When Zr2Rh (I4/mcm) is calculated with PBEsol, the electron-phonon-coupling-weighted log-average phonon energy is 10.1 meV, the defect-free London length λL is 85 nm, the clean-limit coherence length is 7 nm, the superconducting gap anisotropy on the Fermi surface is 30 % and the electron–phonon coupling constant times mean square phonon energy is 270 meV².
When trigonal Ti4GaN2H (P3m1) is calculated with PBEsol, the electron-phonon-coupling-weighted log-average phonon energy is 30.6 meV and the electron–phonon coupling constant times mean square phonon energy is 538 meV².